First-principles data

the hafnium ruthenium boride HfRu₃B (space group Pm-3m, No. 221) was studied in r2SCAN meta-GGA, where its unit-cell volume (5 atoms) equals 68.45 Å³. Within PET-OMat-S (machine-learned potential), the indium aluminum antimonide InAl₂Sb₃ (space group Imm2, No. 44) is found to have a unit-cell volume (12 atoms) of 385.8 Å³. the Ni-Au compound Ni₂Au (space group Immm, No. 71) was studied in r2SCAN meta-GGA, where its unit-cell volume (Z = 2) equals 77.58 Å³. NbNiAl2 (space group I-4m2) was studied in r2SCAN meta-GGA, where its unit-cell volume equals 116.5 Å³ and its number of formula units Z equals 2.